Within LDA, MnOsB₄ (space group P6̄m2, hexagonal) is found to have a reflectivity at 58.4 nm (TDDFT) of 40.6 %, a reflectivity at 30.4 nm (TDDFT) of 1.44 %, an attenuation length at a wavelength of 58.4 nm from time-dependent DFT of 5.8 nm and an attenuation length at a wavelength of 30.4 nm from time-dependent DFT of 30.0 nm.
Within r2SCAN, Mo₃Pt (space group P2₁/m, monoclinic) is found to have a reflectivity at 58.4 nm (TDDFT) of 32.7 %, a reflectivity at 30.4 nm (TDDFT) of 4.23 %, an attenuation length at a wavelength of 58.4 nm from time-dependent DFT of 5.1 nm and an attenuation length at a wavelength of 30.4 nm from time-dependent DFT of 5.7 nm.
Within LDA, ZrCrB₄ (space group Cmmm, orthorhombic) is found to have a reflectivity at 58.4 nm (TDDFT) of 31.4 %, a reflectivity at 30.4 nm (TDDFT) of 2.96 %, an attenuation length at a wavelength of 58.4 nm from time-dependent DFT of 8.1 nm and an attenuation length at a wavelength of 30.4 nm from time-dependent DFT of 12.2 nm.